DFT results

Formula	Symmetry	Functional	Remark	Result
titanium tantalum carbide Ti3Ta5C4	P3m1	DFT-PBE	-	cell volume 162.5 Å³; number of formula units Z 1
anatase HfO2	I41/amd	vdW-DF	-	cell volume 174.6 Å³; number of formula units Z 4
ISbSe	Pnma	BEEF-vdW	-	cell volume 439.7 Å³; number of atoms in the cell 12
tantalum phosphide TaP2	C2/m	DFT-r2SCAN	-	cell volume 191.2 Å³; number of atoms in the cell 12
BrLuO	P4/nmm	DFT-r2SCAN	-	cell volume (Z = 2) 122.7 Å³
Mg-Au-Zn compound Mg3Au2Zn	P-3m1	DFT-r2SCAN	-	cell volume 104.6 Å³; number of formula units Z 1
zinc manganese oxide ZnMnO3	R-3	DFT-HSE06	-	cell volume (hexagonal axes, 30 atoms) 292.5 Å³
cobalt tin phosphide Co4SnP	P-6m2	SevenNet-0 (machine-learned potential)	-	cell volume 73.43 Å³; number of formula units Z 1
platinum molybdenum oxide PtMoO4	C2/c	DFT-r2SCAN	-	cell volume (24 atoms) 331.7 Å³
Mg-Ag-Cu-In compound MgAgCuIn	F-43m	PET-MAD-S 1.6 (machine-learned potential)	-	cell volume (16 atoms) 274.1 Å³
Sr15Cu8CoO24	C2	r2SCAN+U	-	cell volume (Z = 2) 1369 Å³
U-Ru-Al compound URuAl5	P4/mmm	GAM	not the ground state; doubtful	cell volume 126.3 Å³; number of atoms in the cell 7